Calculated properties

Compound; Space group; Functional; Result
SrCaYInTe4; P2/m; HSEsol; unit cell volume (8 atoms) 267.3 Å³
1T-SnSe2; P-3m1; PBE+D3(BJ); unit cell volume (Z = 1) 76.48 Å³
AuInSn2; P-6m2; r2SCAN; "unit cell volume 207.7 Å³; number of formula units Z 2; volume per atom 25.96 Å³"
AgCuAl6; P4/mmm; PBEsol; "unit cell volume (Z = 1) 124.7 Å³; volume per atom 15.59 Å³"
Zr2V3Mn; R-3m; PBEsol; unit cell volume (hexagonal axes, 18 atoms) 277.3 Å³
Ge2CSi7; P1; GFN1-xTB (tight binding); "unit cell volume 197.9 Å³; number of formula units Z 1"
SrLaTiMoO6; Pc; r²SCAN+U; unit cell volume (20 atoms) 253.6 Å³
Hf4CB3; Pm-3m; r2SCAN; unit cell volume (Z = 1) 108.7 Å³